When orthorhombic ScMgGa3 (Cmcm, orthorhombic) is calculated with r2SCAN meta-GGA, the Im ε_inter at ħω = 3 eV is 22 and the Im ε_inter at ħω = 5 eV is 6.7.

We ran r²SCAN+rVV10 on monoclinic Cs3Bi2 (C2/c, monoclinic) and found that its Im ε_inter at ħω = 0.5 eV is 3.1, its Im ε_inter at ħω = 0.75 eV is 0.38, its Im ε_inter at ħω = 1 eV is 0.99, its Im ε_inter at ħω = 1.25 eV is 3.7, its Im ε_inter at ħω = 1.5 eV is 4.0 and its Im ε_inter at ħω = 2 eV is 1.9.

We ran r²SCAN+rVV10 on monoclinic AgIrBr6 (C2/m, monoclinic) and found that its Im ε_inter at ħω = 3 eV is 2.1 and its Im ε_inter at ħω = 5 eV is 3.2.

We ran r2SCAN meta-GGA on orthorhombic Y5MgAg6 (Immm, orthorhombic) and found that its Im ε_inter at ħω = 0.5 eV is 104, its Im ε_inter at ħω = 0.75 eV is 41, its Im ε_inter at ħω = 1 eV is 22, its Im ε_inter at ħω = 1.25 eV is 13, its Im ε_inter at ħω = 1.5 eV is 9.0 and its Im ε_inter at ħω = 2 eV is 5.9.

We ran r2SCAN meta-GGA on tetragonal HfPt5Au2 (I4/mmm, tetragonal) and found that its Im ε_inter at ħω = 0.5 eV is 97, its Im ε_inter at ħω = 0.75 eV is 66, its Im ε_inter at ħω = 1 eV is 49, its Im ε_inter at ħω = 1.25 eV is 47, its Im ε_inter at ħω = 1.5 eV is 35 and its Im ε_inter at ħω = 2 eV is 31.

We ran r2SCAN meta-GGA on tetragonal ThRh2Cd (P4/mmm, tetragonal) and found that its Im ε_inter at ħω = 0.5 eV is 17, its Im ε_inter at ħω = 0.75 eV is 21, its Im ε_inter at ħω = 1 eV is 20, its Im ε_inter at ħω = 1.25 eV is 22, its Im ε_inter at ħω = 1.5 eV is 23 and its Im ε_inter at ħω = 2 eV is 27.

When Mg2RhIr2Zn5 (P4/mbm) is calculated with r2SCAN meta-GGA, the Im ε_inter at ħω = 0.5 eV is 88, the Im ε_inter at ħω = 0.75 eV is 40, the Im ε_inter at ħω = 1 eV is 21, the Im ε_inter at ħω = 1.25 eV is 15, the Im ε_inter at ħω = 1.5 eV is 16 and the Im ε_inter at ħω = 2 eV is 13.

When rhombohedral SrCuAu4Sn2 (R-3m, rhombohedral) is calculated with r2SCAN meta-GGA, the Im ε_inter at ħω = 0.5 eV is 54, the Im ε_inter at ħω = 0.75 eV is 50, the Im ε_inter at ħω = 1 eV is 41, the Im ε_inter at ħω = 1.25 eV is 33, the Im ε_inter at ħω = 1.5 eV is 20 and the Im ε_inter at ħω = 2 eV is 17.